formula	space group	method	remark	result
BrNbSe3	#12	r²SCAN+rVV10	-	total magnetization per formula unit 0.00 μB
Ge2Li4N6Sr3	#12	DFT-PBE	-	magnetic moment 0.00 μB per formula unit
KZnNiF7	Imma	DFT-r2SCAN	-	magnetic moment 0.00 μB per formula unit
Fe2PtPdNi4	Pmmm	DFT-r2SCAN	another spin order may be lower	net magnetic moment 10.18 μB/formula unit
As2K4Sr	#166	r²SCAN+rVV10	-	net magnetic moment 0.00 μB per formula unit
Be2GeS4	#82	r²SCAN+rVV10	-	magnetic moment 0.00 μB per formula unit
GeHfO4	#63	r²SCANh	-	magnetic moment per formula unit 0.00 μB
Mn2Al3	P4132	DFT-r2SCAN	-	magnetic moment per formula unit 0.00 μB